Computed values

## NpCs2Br8 in No. 12
r2SCAN+rVV10 results
magnetization: 0.073 T

## Ga4Rh4La3 in No. 217
r2SCAN results
absorption cross section per unit volume of a small sphere in water from 400 to 700 nm: 16 μm²/μm³
absorption cross section per unit volume of a small sphere in water from 700 to 1350 nm: 6.5 μm²/μm³